First-principles data

Calculations on Tl3Tm2BiTe6 [C2/m] with r²SCAN+rVV10 (remark: 4f levels left out) yield an energy above hull of 5 meV/atom, a density of 7.87 g/cm³ and a formation energy with spin-orbit coupling of -0.864 eV/atom. Calculations on perovskite NdMnO₃ with r²SCAN+U (remark: 4f levels left out) yield an energy above hull of 0.0 meV/atom, a density of 6.80 g/cm³ and a net moment without 4f moments of 4 μB per formula unit. With DFT (r2SCAN), we obtain for BeCdGe₂As₄ [I4̄, tetragonal] an energy above hull of 39 meV/atom, a cohesive energy of 3.17 eV/atom and a density of 5.24 g/cm³. With r²SCAN+rVV10, we obtain for Ba3PN [P63/mmc] an energy above hull of 14 meV/atom, a cohesive energy of 3.98 eV/atom and a density of 5.25 g/cm³.